DFT-PBE run on ScInGa4Al2N8 [I-4m2] finished: unit cell volume = 394.2 Å³, number of formula units Z = 2